First-principles data

formula; symmetry; case; theory; defect formation energy [eV]
HgCd₂S₃; Cm; neutral Hg vacancy defect (site 2 of 2), 36-atom cell, chemical potentials of the pure elements; MACE-MPA-0 (machine-learned potential); 1.67